ordered Hf0.25Zr0.75P (P-6m2), P-6m2 ordering, 20% unlike pairs | DFT (PBEsol) | density of states N(E) averaged over approximately E_F ± 0.4 eV 0.291 states/eV per atom | ΔE vs. P-3m1 order -0.855 meV/atom
Ti2V2GaS8 (Imm2), Zr substituting for Ti, 1 in 4 | DFT (r2SCAN) | density of states N(E) averaged over approximately E_F ± 0.4 eV 0.250 states/eV per atom | DOS spin polarization near E_F 39.38 % | total spin magnetic moment of the cell 9.314 Bohr magnetons | maximum local spin moment 1.795 Bohr magnetons